Calculated properties

[r2SCAN+rVV10] monoclinic C10H5Ag2N3O4 (Cc): C46 = 21.6 GPa
[r²SCAN] orthorhombic In3GeO6 (Cmc21): C11 = 202 GPa, C12 = 118 GPa, C13 = 92.2 GPa, C22 = 229 GPa, C23 = 102 GPa, C33 = 238 GPa
[r2SCAN+U and HSE06] tetragonal CaMn(SeO4)2 (I-4m2): C11 = 133 GPa, C12 = 25.7 GPa, C13 = 62.2 GPa, C33 = 215 GPa, C44 = 39.4 GPa, C66 = 11.1 GPa
[r²SCAN] tetragonal NbV4Ir5 (P4/mmm): C11 = 519 GPa, C12 = 96.4 GPa, C13 = 199 GPa, C33 = 449 GPa, C44 = 151 GPa, C66 = 70.7 GPa
[r²SCAN] monoclinic Ca2Rh2Sb (C2/c): C44 = 29.1 GPa, C55 = 38.9 GPa, C66 = 42.1 GPa, C15 = -15.5 GPa, C25 = 3.9 GPa, C35 = -14.0 GPa
[r²SCAN] tetragonal Hf2NiPdCu2In2 (P-4m2): C11 = 238 GPa, C12 = 74.3 GPa, C13 = 132 GPa, C33 = 180 GPa, C44 = 83.8 GPa, C66 = 27.6 GPa
[r²SCAN] orthorhombic HfMnAl (Imma): C11 = 229 GPa, C12 = 41.5 GPa, C13 = 54.2 GPa, C22 = 246 GPa, C23 = 47.7 GPa, C33 = 212 GPa
[r²SCAN] hexagonal Pd6Ge2Si (P-62m): C11 = 245 GPa, C12 = 155 GPa, C13 = 155 GPa, C33 = 188 GPa, C44 = 86.8 GPa
[r2SCAN+U] orthorhombic Na2NiVF7 (Imma): C44 = 41.5 GPa, C55 = 29.7 GPa, C66 = 37.4 GPa
[r²SCAN] Ca2CoCuN (P4/mmm): C11 = 139 GPa, C12 = 24.0 GPa, C13 = 29.3 GPa, C33 = 279 GPa, C44 = 31.8 GPa, C66 = 26.1 GPa
[r²SCAN] hexagonal PrPdAl (P-62m): C11 = 116 GPa, C12 = 61.0 GPa, C13 = 75.6 GPa, C33 = 154 GPa, C44 = 46.4 GPa
[r²SCAN] hexagonal LaPt2Al3 (P6/mmm): C11 = 192 GPa, C12 = 78.9 GPa, C13 = 98.6 GPa, C33 = 246 GPa, C44 = 61.0 GPa
[r²SCAN] monoclinic CdGeAsP (Cc): C11 = 120 GPa, C12 = 31.8 GPa, C13 = 53.2 GPa, C22 = 120 GPa, C23 = 53.3 GPa, C33 = 90.2 GPa
[r2SCAN+U] cubic Cs2NaFeF6 (Fm-3m): C11 = 63.1 GPa, C12 = 32.3 GPa, C44 = 26.8 GPa
[r²SCAN] Sc6Te3Se2S (C2/m): C11 = 131 GPa, C12 = 40.1 GPa, C13 = 51.5 GPa, C22 = 129 GPa, C23 = 51.1 GPa, C33 = 130 GPa
[r2SCAN+rVV10] monoclinic P2Te (C2/m): C44 = 16.2 GPa, C55 = 11.2 GPa, C66 = 4.1 GPa, C15 = -0.3 GPa, C25 = -3.7 GPa, C35 = -1.4 GPa